DFT results

Crystal, Space group, Theory, Mean plasma frequency [eV]
RuIr3B, "P3m1, #156", "r2SCAN, from the Fermi surface", 7.13
LiSr2GeN2, P21/m, "r2SCAN+rVV10, from the Fermi surface", 2.65
LaPt, Cmcm, "r2SCAN, from the Fermi surface", 5.25
MgOsGa2, "P4_2/mnm, #136", "PBE, from the Fermi surface", 2.31